Computed values

Compound & System & Functional & Volume change [%] \\
\hline
hcp silver & under an applied pressure of 3 GPa & DFT (PBEsol) & -2.353 \\